Computed values

Formula; Space group; Theory; Result
Pb2PdLa; No. 123; PET-OMAD-S (machine-learned potential); "cell volume V 100.9 Å³; number of formula units Z 1"
LuHOSe; No. 11; DFT-PBEsol; "cell volume V 123.5 Å³; number of atoms in the cell 8"